Calculated properties

formula & symmetry & case & method & average isomer shift relative to CaSnO3 or SnO2 [mm/s] \\
\hline
Ba3Zn2In2Sn4 & P-3m1 & 119Sn Mössbauer spectrum & DFT (r2SCAN) & 1.95 \\
Sn2PrLi & No. 63 & 119Sn Mössbauer spectrum & DFT (r2SCAN) & 1.99 \\